La4GeTeSe2 (space group P2/m, no. 10) was studied in HSE06 hybrid DFT, where its computed energy gap equals 0.00 eV. Within r2SCAN+rVV10, CoCrSe4 (space group P2/m, no. 10) is found to have a Co-3d N(EF) per eV per Co atom of 0.92, a Cr-3d N(EF) per eV per Cr atom of 0.40 and a Se-4p N(EF) per eV per Se atom of 0.49. Within r2SCAN meta-GGA, Ca2GaGe3 (space group Fmmm) is found to have a mean Ca Bader volume of 14.9 Å3, a mean Ga Bader volume of 23.6 Å3 and a mean Ge Bader volume of 28.0 Å3. Y2Mo3Si4 (space group P21/c, no. 14) was studied in r2SCAN meta-GGA, where its electric field gradient Vzz at Y equals 3.43 ×10²¹ V/m² and its ηQ(Y) equals 0.61. Within DFT-LDA, Cu9SnRh2 (space group Immm, no. 71) is found to have a density of states N(E) averaged over approximately EF ± 0.4 eV of 0.528 states/eV per atom. Within r2SCAN meta-GGA, ZrNF (space group P21/c, no. 14) (at a temperature of 600 K) is found to have a median heat-carrier MFP of 2.7 nm, a v_median of heat-carrying phonons of 3.7 km s⁻¹ and a median relaxation time of heat-carrying phonons of 1.0 ps. Within HSE06 hybrid DFT, C8H2N10O9 (space group Fdd2) is found to have a computed direct band gap of 3.87 eV and a computed Eg (with SOC) of 3.84 eV. Within r2SCAN meta-GGA, Sr2Ag2SeSF2 (space group P4mm, no. 99) is found to have an elastic stiffness C11 of 116 GPa, an elastic stiffness C12 of 35.5 GPa, an elastic stiffness C13 of 45.5 GPa, an elastic stiffness C33 of 77.9 GPa, an elastic stiffness C44 of 33.0 GPa and an elastic stiffness C66 of 27.8 GPa.